compound & space group & functional & mean longitudinal polar phonon [meV] \\
\hline
olivine-type Mg2SiS4 & No. 62 & r2SCAN & 47 \\